First-principles data

At the DFT (r2SCAN) level, K4Cd4W3MoTe8Cl12 (R3) shows a net spin moment of 0.00 μ_B/atom.
At the DFT (r2SCAN) level, MnCoPt₃ (Cmcm, No. 63) shows a net spin moment of 0.00 μ_B/atom.
According to DFT (r2SCAN), Fe₂Pd₄Pt₃ (C2/m, No. 12) has a net spin moment of 1.01 μ_B/atom.
According to DFT (r2SCAN), BaYbSi₄N₇ (P6₃mc, No. 186) has a net spin moment of 0.08 μ_B/atom.
According to HSE12s, a (110)-oriented film of NiFe (about 10 Å thick ({110} on the underlying cubic axes)) has a net spin moment of 2.07 μ_B/atom.
According to r2SCAN+U+rVV10, Cs₂TlMoBr₆ (Fm-3m, No. 225) has a net spin moment of 0.00 μ_B/atom.
According to DFT (r2SCAN), GdAlO₃ perovskite (Pnma, No. 62) has a net spin moment of 0.00 μ_B/atom.
At the LC-ωPBE level, Eu₂FeH₆ (Fm-3m, No. 225) shows a net spin moment of 1.56 μ_B/atom.
According to OFR2, B2 VFe has a net spin moment of 0.42 μ_B/atom. Measurements on VFe (Pm-3m) find a saturation moment per atom of 0.49 μB (CuZn type, 0 K, ordered state).
At the revPBE0 level, Li₂CrOF₅ (Cm, No. 8) shows a net spin moment of 0.11 μ_B/atom.
At the DFT (r2SCAN) level, MoCrAl₂B₂ (Amm2, No. 38) shows a net spin moment of 0.00 μ_B/atom.
According to r2SCAN+rVV10, CdZn₄Se₄S (Imm2, No. 44) has a net spin moment of 0.00 μ_B/atom.